Simulation summary

Crystal & Space group & Theory & Remark & Result & experimental value \\
\hline
MoSe$_{6}$W$_{2}$ & P$\bar{6}$m2 & hybrid DFT (HSE06) & - & calculated smallest direct gap 1.68 eV; calculated electronic band gap E$_{g}$ with SOC included 1.34 eV; calculated min. direct gap (incl. SOC) 1.34 eV & - \\
As$_{3}$Ba$_{2}$BrO$_{6}$ & P2$_{1}$/m & hybrid DFT (HSE06) & - & calculated smallest direct gap 4.92 eV; calculated electronic band gap E$_{g}$ with SOC included 4.77 eV & - \\
CaN$_{4}$Sc$_{2}$Si & Cmcm & hybrid DFT (HSE06) & - & calculated smallest direct gap 2.60 eV; calculated electronic band gap E$_{g}$ with SOC included 2.19 eV & - \\
C$_{7}$H$_{3}$NO$_{6}$U & P2$_{1}$/c & hybrid DFT (HSE06) & - & calculated smallest direct gap 4.22 eV; calculated electronic band gap E$_{g}$ with SOC included 4.02 eV; calculated min. direct gap (incl. SOC) 4.02 eV & - \\
LaNdS2F2 & P4mm & DFT (r2SCAN) & 4f levels left out & calculated smallest direct gap 1.81 eV & - \\
CrN$_{2}$Zn & I$\bar{4}$2d & hybrid DFT (HSE06) & - & calculated smallest direct gap 1.31 eV & - \\
dilithium naphthalenedicarboxylate (C$_{12}$H$_{6}$Li$_{2}$O$_{4}$) & P2$_{1}$/c & hybrid DFT (HSE06) & - & calculated smallest direct gap 3.29 eV; calculated electronic band gap E$_{g}$ with SOC included 3.26 eV & - \\
Mg2SnSiP4 & I-4 & hybrid DFT (HSE06) & - & calculated smallest direct gap 2.34 eV; calculated electronic band gap E$_{g}$ with SOC included 2.33 eV & - \\
ZnAl2S4 & Fd-3m & DFT (r2SCAN) & - & calculated smallest direct gap 2.94 eV & - \\
Mg$_{2}$O$_{8}$Sn$_{3}$ & P6$_{3}$mc & hybrid DFT (HSE06) & - & calculated smallest direct gap 4.02 eV; calculated electronic band gap E$_{g}$ with SOC included 4.02 eV & - \\
monoclinic zinc diphosphide & - & DFT (r2SCAN) & - & calculated smallest direct gap 0.97 eV & band gap 1.6 eV (black modification (type 2), single crystal, 2 K, from D exciton series, E perpendicular to c) \\
O$_{6}$SeSrV & P$\bar{3}$1c & DFT (r2SCAN) & - & calculated smallest direct gap 0.95 eV & - \\
F$_{6}$GaTi & P$\bar{1}$ & hybrid DFT (HSE06) & - & calculated smallest direct gap 3.27 eV & - \\
BiCa$_{2}$GdO$_{6}$ & R3 & hybrid DFT (HSE06) & - & calculated smallest direct gap 3.77 eV; calculated electronic band gap E$_{g}$ with SOC included 3.60 eV & - \\
SrAg2PbBr6 & R-3 & hybrid DFT (HSE06) & - & calculated smallest direct gap 4.18 eV; calculated electronic band gap E$_{g}$ with SOC included 3.46 eV; calculated min. direct gap (incl. SOC) 3.49 eV & - \\
Ba$_{4}$BiInO$_{8}$ & Cmmm & hybrid DFT (HSE06) & - & calculated smallest direct gap 2.88 eV & - \\
CuGe$_{2}$P$_{3}$ & Cc & hybrid DFT (HSE06) & - & calculated smallest direct gap 1.13 eV; calculated electronic band gap E$_{g}$ with SOC included 0.65 eV & CuGe2P3 (E1, F-43m): optical gap 0.9 eV (powder, 300 K, diffuse reflection); CuGe2P3 (phase not stated): band gap 0.9 eV (298 K) \\
tungsten oxide tetrafluoride (WOF$_{4}$) & P$\bar{1}$ & DFT-LDA & - & calculated smallest direct gap 4.31 eV & - \\
Ba$_{2}$ClN & R$\bar{3}$m & hybrid DFT (HSE06) & - & calculated smallest direct gap 1.89 eV; calculated electronic band gap E$_{g}$ with SOC included 1.88 eV & - \\
Ba$_{4}$Cl$_{10}$Pu & I4/m & hybrid DFT (HSE06) & - & calculated smallest direct gap 1.95 eV & - \\
BeS2 & Pa-3 & hybrid DFT (HSE06) & - & calculated smallest direct gap 2.54 eV; crystal density 2.90 g/cm3; formation energy with respect to competing phases 303 meV atom⁻¹ & - \\
AmClF$_{2}$ & Cmcm & hybrid DFT (HSE06) & - & calculated smallest direct gap 3.22 eV & - \\
Ti2GeWN6 & Pna21 & DFT (r2SCAN) & - & calculated smallest direct gap 1.33 eV & - \\
Br$_{6}$HgPaPb & P$\bar{3}$1c & hybrid DFT (HSE06) & - & calculated smallest direct gap 2.80 eV & - \\